Within DFT-r2SCAN, Rb2KAgO2 [Ibam] is found to have a cell volume of 541.9 Å³ and a number of formula units Z of 4.
O6SrTeZr [P312] was studied in DFT-HSE06, where its cell volume equals 133.8 Å³ and its number of formula units Z equals 1.
AgH3Pd [P63/mmc] was studied in DFT (LDA), where its cell volume equals 90.50 Å³ and its number of formula units Z equals 2.
Within EAM (force field), AuPt [R-3m] is found to have a cell volume (hexagonal axes) of 95.73 Å³ and a number of formula units Z of 3.
CoPt2Rh [P4/mmm] was studied in DFT-r2SCAN, where its cell volume equals 56.16 Å³ and its number of atoms in the cell equals 4.
Within r²SCAN+rVV10, LiHo(CN2)2 [C2/c] is found to have a cell volume (32 atoms) of 384.0 Å³.
Within EAM (force field), Cu2Ti [Cmcm] (remark: doubtful: it relaxed to a cell whose proportions differ from the given one's by over 8%) is found to have a cell volume (12 atoms) of 166.6 Å³ and a volume per atom of 13.88 Å³.
Within DFT-r2SCAN, As4GaIn4P [R3m] is found to have a cell volume (hexagonal axes) of 803.6 Å³ and a number of formula units Z of 3.
Within PET-OMAD-S (machine-learned potential), InSn2Zr [P4/mmm] is found to have a cell volume (4 atoms) of 90.84 Å³.
OP2SiTi [Cc] was studied in DFT-PBEsol, where its cell volume equals 363.2 Å³ and its number of atoms in the cell equals 20.
AgAuIn4 [Amm2] was studied in DFT-r2SCAN, where its cell volume (Z = 8) equals 1109 Å³.
ZnTaNbN4 [Imma] was studied in DFT-PBEsol, where its cell volume (28 atoms) equals 328.5 Å³.
Within DFT-r2SCAN, La2Rh3Si [R-3m] is found to have a cell volume (hexagonal axes) of 333.5 Å³ and a number of formula units Z of 3.
Within vdW-DF-cx, InTe6Y2 [I4/mmm] is found to have a cell volume of 552.8 Å³ and a number of formula units Z of 2.
AlBaSn3SrZn4 [I212121] was studied in DFT-HSE06, where its cell volume (40 atoms) equals 969.6 Å³.
Ga2S5Zn2 [P-3m1] was studied in BEEF-vdW, where its cell volume equals 185.0 Å³, its number of formula units Z equals 1 and its volume per atom equals 20.55 Å³.
Within DFT-PBEsol, AsGeRu2Sr [I4mm] is found to have a cell volume (10 atoms) of 186.4 Å³.
GaNTi2 [R3m] was studied in DFT-r2SCAN, where its cell volume (hexagonal axes, Z = 3) equals 154.9 Å³ and its volume per atom equals 12.91 Å³.
Within DFT-r2SCAN, TcO3 [Pmmm] is found to have a cell volume of 271.6 Å³, a number of atoms in the cell of 20 and a volume per atom of 13.58 Å³.
TaPt4 [I4/m] was studied in DFT-HSE06, where its cell volume equals 154.7 Å³, its number of formula units Z equals 2 and its volume per atom equals 15.47 Å³.
O12Sb6Te [R-3] was studied in SevenNet-l3i5 (machine-learned potential), where its cell volume (hexagonal axes) equals 995.7 Å³, its number of formula units Z equals 3 and its volume per atom equals 17.47 Å³.
Ba6Nd2O17Ti4 [P63/mmc] was studied in DFT-r2SCAN, where its cell volume (Z = 2) equals 943.7 Å³ and its volume per atom equals 16.27 Å³.
Fe2HIr [P-3m1] was studied in DFT-r2SCAN, where its cell volume (4 atoms) equals 40.52 Å³.
Ba3In4O9 [R32] was studied in DFT-PBEsol, where its cell volume (hexagonal axes, 48 atoms) equals 735.1 Å³.